1. La2OS2 (P2_1/c), T/K = 600: r²SCAN lattice thermal conductivity 1.7 W/m-K, lattice contribution to thermal conductivity in the isotopically pure limit 1.7 W/m-K, lattice thermal conductivity including grain-boundary scattering (100 nm grains) 1.4 W/m-K, lattice thermal diffusivity αL 0.99 mm²/s, heat capacity at constant volume (Cv) 1.77 MJ/(m³ K), mode-heat-capacity-weighted average anharmonic linewidth as a percentage of frequency 4.4
2. Al2BaO7Sb2 (R32), T/K = 600: r²SCAN lattice thermal conductivity 1.5 W/m-K, lattice contribution to thermal conductivity in the isotopically pure limit 1.5 W/m-K, lattice thermal conductivity including grain-boundary scattering (100 nm grains) 1.3 W/m-K, lattice thermal diffusivity αL 0.68 mm²/s, heat capacity at constant volume (Cv) 2.19 MJ/(m³ K), mode-heat-capacity-weighted average anharmonic linewidth as a percentage of frequency 4.7
3. Ca3Ga2N4 (C2/m), T/K = 600: r²SCAN lattice thermal conductivity (κl) along [100] 4.0 W/m-K, b-direction phonon thermal conductivity kph 5.7 W/m-K, lattice thermal conductivity along the c axis 4.2 W/m-K
4. BaAs (P-62m), at 300 K: r²SCAN+rVV10 lattice thermal conductivity (κl) along [100] 2.3 W/m-K, b-direction phonon thermal conductivity kph 2.3 W/m-K, lattice thermal conductivity along the c axis 2.2 W/m-K